DFT results

## NiWSe4 (space group P2/c)
r²SCAN results
lowest zone-center optical phonon frequency (negative if imaginary): -64.10 1/cm

## CaGaGe (space group C2/m)
r²SCAN results
per-atom electron population of the occupied Ga(4s) states: 1.2
centre of gravity of the occupied Ga 4s states with respect to the Fermi energy: -6.88 eV
per-atom electron population of the occupied Ga(4p) states: 2.3
centre of gravity of the occupied Ga 4p states with respect to the Fermi energy: -3.90 eV
per-atom electron population of the occupied Ge(4s) states: 1.5
centre of gravity of the occupied Ge 4s states with respect to the Fermi energy: -8.59 eV

## BiAuP2S6 (space group R3)
r²SCAN results
net magnetization: 0.0 Bohr magnetons per atom

## Fr2CdH4 (space group Pnma)
r²SCAN results
enthalpy of formation: -0.2 eV per atom

## Y2IrPdSi4 (space group Amm2)
r²SCAN results
elastic stiffness C11: 197 GPa
elastic stiffness C12: 79.1 GPa
elastic stiffness C13: 125 GPa
elastic stiffness C22: 182 GPa
elastic stiffness C23: 105 GPa
elastic stiffness C33: 216 GPa

## CaRhSn3 (space group I4mm)
r²SCAN results
calcium 3d density of states at the Fermi energy per eV per calcium atom: 0.22
rhodium 4d density of states at the Fermi energy per eV per rhodium atom: 0.37
tin 5s density of states at the Fermi energy per eV per tin atom: 0.066
tin 5p density of states at the Fermi energy per eV per tin atom: 0.30

## antimonene monolayer supported on NiSi2 (111)
r2SCAN+rVV10 results
remark: the sheet didn't stay whole
unrelaxed interfacial cleavage energy: 1.06 J/m2
interface distance d: 2.39 Å
contact work function: 4.75 eV
VL shift on addition of the two-dimensional layer: -0.284 eV

## Sc(NH3)Br3 (space group P-1), holes
HSE06+SOC results
absolute Seebeck coefficient S(T = 300 K) at doping level N = 1e+18 cm⁻³: 573 μV/K
absolute Seebeck coefficient S(T = 300 K) at doping level N = 1e+19 cm⁻³: 376 μV/K
absolute Seebeck coefficient S(T = 300 K) at doping level N = 1e+20 cm⁻³: 190 μV/K
absolute Seebeck coefficient S(T = 300 K) at doping level N = 1e+21 cm⁻³: 45 μV/K